Calculated properties

1. barium strontium zirconium oxide BaSrZr2O6 in P4/mmm, No. 123: PET-OMat-S (machine-learned potential) volume of the unit cell 148.6 Å³, number of formula units Z 1